DFT results

Li4Tl3Pb (I4/mmm) by DFT (r2SCAN) -> convex hull distance ΔE_hull 3 meV atom⁻¹, E_coh 2.19 eV atom⁻¹, density of states at the Fermi level 0.30 per eV per atom, unenhanced Sommerfeld coefficient γ 5.68 mJ/(mol K²), crystallographic density Dx 8.37 g cm⁻³, formation enthalpy with spin-orbit coupling -0.305 eV atom⁻¹
ZrAlB4 (P6/mmm) by DFT (r2SCAN) -> convex hull distance ΔE_hull 82 meV atom⁻¹, E_coh 6.16 eV atom⁻¹, density of states at the Fermi level 0.19 per eV per atom, unenhanced Sommerfeld coefficient γ 2.64 mJ/(mol K²), crystallographic density Dx 4.76 g cm⁻³